DFT results

We ran r²SCAN+rVV10 on diarsenic triselenide (C2/m, No. 12) and found that its cell volume (Z = 4) is 483.8 Å³.